Compound & Symmetry & Method & Result \\
\hline
intermetallic Sc₂Au₄Zn₃ & C2/m & r2SCAN & perceptual lightness L* 80; a* (CIELAB colour) 1; b* coordinate in CIELAB colour space 9; CIELAB chroma C* 9 \\
intermetallic Nb₆PdAu & Pm3̄ & r2SCAN & perceptual lightness L* 85; a* (CIELAB colour) -1; CIELAB chroma C* 1 \\
intermetallic CaCuAu₄Ga₂ & R3̄m & r2SCAN & perceptual lightness L* 87; a* (CIELAB colour) 3; b* coordinate in CIELAB colour space 9; CIELAB chroma C* 10 \\
intermetallic MnRhAl₂ & P4/mmm & r2SCAN & perceptual lightness L* 73; a* (CIELAB colour) 3; b* coordinate in CIELAB colour space 3; CIELAB chroma C* 4 \\
intermetallic Pt₅Cu & C2/m & r2SCAN & perceptual lightness L* 89; a* (CIELAB colour) 1; b* coordinate in CIELAB colour space 4; CIELAB chroma C* 4 \\
intermetallic Co₇Ni₂ & P3̄1m & r2SCAN & perceptual lightness L* 83; a* (CIELAB colour) 4; b* coordinate in CIELAB colour space 3; CIELAB chroma C* 5 \\
La2RhIrAl4 & Amm2 & r2SCAN & perceptual lightness L* 77; a* (CIELAB colour) 3; b* coordinate in CIELAB colour space 4; CIELAB chroma C* 5 \\
intermetallic Mn₂VAl & P4/mmm & r2SCAN & perceptual lightness L* 74; a* (CIELAB colour) -1; b* coordinate in CIELAB colour space -5; CIELAB chroma C* 5 \\
Sc2CuGa9 & P4/mmm & r2SCAN & perceptual lightness L* 89; a* (CIELAB colour) 0.00; b* coordinate in CIELAB colour space 1; CIELAB chroma C* 1 \\
intermetallic NiRhPdPt & I4̄m2 & r2SCAN & perceptual lightness L* 88; a* (CIELAB colour) 0.00; b* coordinate in CIELAB colour space 4; CIELAB chroma C* 4 \\
Zr₈C₃O₂ & C2/m & r2SCAN & perceptual lightness L* 72; a* (CIELAB colour) 1; b* coordinate in CIELAB colour space 4; CIELAB chroma C* 4 \\
niobium vanadium boride (Nb₂VB₆) & P6/mmm & r2SCAN & perceptual lightness L* 82; a* (CIELAB colour) 1; b* coordinate in CIELAB colour space 12; CIELAB chroma C* 12 \\
intermetallic W₃Al & Pm3̄n & r2SCAN & perceptual lightness L* 80; a* (CIELAB colour) -3; b* coordinate in CIELAB colour space 0.00; CIELAB chroma C* 3 \\
Ba₂InTeO₆ & Fm3̄m & r2SCAN & perceptual lightness L* 29; a* (CIELAB colour) 4; b* coordinate in CIELAB colour space 0.00; CIELAB chroma C* 4 \\
intermetallic Hf₂NiPd₃Al₂ & P3m1 & r2SCAN & perceptual lightness L* 68; a* (CIELAB colour) -1; b* coordinate in CIELAB colour space -7; CIELAB chroma C* 7 \\
intermetallic Mg₃Pd₃Sn & Cmmm & r2SCAN & perceptual lightness L* 82; a* (CIELAB colour) 4; b* coordinate in CIELAB colour space 22; CIELAB chroma C* 22 \\
bismuth sulfide (Bi₃S₄) & C2/m & r2SCAN+rVV10 & perceptual lightness L* 69; a* (CIELAB colour) 1; b* coordinate in CIELAB colour space -6; CIELAB chroma C* 6 \\
magnesium ruthenium silicide (MgRuSi) & Pnma & r2SCAN & perceptual lightness L* 76; a* (CIELAB colour) 3; b* coordinate in CIELAB colour space 9; CIELAB chroma C* 9 \\
intermetallic La₂Au₄ZnGa₃ & P4̄m2 & r2SCAN & perceptual lightness L* 81; a* (CIELAB colour) -4; b* coordinate in CIELAB colour space 10; CIELAB chroma C* 11 \\
intermetallic Rh₅PtGa₄ & P4/mmm & r2SCAN & perceptual lightness L* 78; a* (CIELAB colour) 0.00; b* coordinate in CIELAB colour space 2; CIELAB chroma C* 2 \\
nickel antimonide (Ni₇Sb₃) & C2/m & r2SCAN & perceptual lightness L* 79; a* (CIELAB colour) 0.00; b* coordinate in CIELAB colour space 9; CIELAB chroma C* 9 \\
intermetallic CaNi₂Ga₅ & Immm & r2SCAN & perceptual lightness L* 80; a* (CIELAB colour) 1; b* coordinate in CIELAB colour space 7; CIELAB chroma C* 7 \\
strontium palladium platinum antimonide (Sr₂PdPt₃Sb₄) & P4̄m2 & r2SCAN & perceptual lightness L* 72; a* (CIELAB colour) 5; b* coordinate in CIELAB colour space 11; CIELAB chroma C* 12 \\
intermetallic Zr₂FeCu & P4/mmm & r2SCAN & perceptual lightness L* 77; a* (CIELAB colour) 1; b* coordinate in CIELAB colour space 1; CIELAB chroma C* 2 \\